Simulation summary

Y2Ir3PtSi4 (space group C222) by DFT-r2SCAN → DOS within ~0.4 eV of E_F 0.411 states/eV per atom
Nb2MoAl9 (space group Fmmm) by DFT-HSE06 → DOS within ~0.4 eV of E_F 0.267 states/eV per atom, G_H 108.7 GPa, Young's modulus E in the Hill approximation 259.8 GPa, maximum phonon frequency at Γ (simulation cell) 400.8 cm-1, isotropic Poisson ratio (VRH) 0.195, polycrystalline longitudinal sound velocity 7.801 km/s
Ta3Ru (space group Pm-3n), neutral Ta vacancy, 32-atom cell by DFT-HSE06 → DOS within ~0.4 eV of E_F 0.530 states/eV per atom
Sb3InTe6 (space group R3m) by N12 → DOS within ~0.4 eV of E_F 0.178 states/eV per atom
FeN2 (space group Pnnm), O dopant on a N site, 1 in 16 by rMS-RPBEl → DOS within ~0.4 eV of E_F 0.502 states/eV per atom
Au2In3 (space group P-3m1) by LAK → DOS within ~0.4 eV of E_F 0.348 states/eV per atom
La9ScSn2 (space group P4/mmm), neutral missing La atom (site 4 of 4), 24-atom cell by r²SCAN+SOC → DOS within ~0.4 eV of E_F 1.249 states/eV per atom
BaAuGe (space group P63/mmc), In dopant on an Au site, 1 in 8 by optB88-vdW → DOS within ~0.4 eV of E_F 0.662 states/eV per atom
Pt2Sn3 (space group P63/mmc), Cu substituting for Pt, 25% Cu by vdW-DF3-opt2 → DOS within ~0.4 eV of E_F 0.342 states/eV per atom
TaW3S2Se6 (space group P3m1) by r²SCAN+D3(BJ) → DOS within ~0.4 eV of E_F 0.190 states/eV per atom
Ti3IrCo2 (space group P-3m1) by TASK → DOS within ~0.4 eV of E_F 0.532 states/eV per atom, spin polarisation near the Fermi level 57.01 %, largest on-site spin moment 1.610 Bohr magnetons
Ta2Nb2MoSe10 (space group R3m), neutral missing Se atom (site 2 of 10), 45-atom cell by r²SCAN+D3(BJ) → DOS within ~0.4 eV of E_F 0.526 states/eV per atom